Calculated properties

PET-OMAD-S+D3(BJ) (machine-learned potential) run on rhombohedral IrKS2 (R3m), ε_[0001] = +1.5%, uniaxial finished: lowest zone-centre optic mode frequency (negative when imaginary) = 114.2 1/cm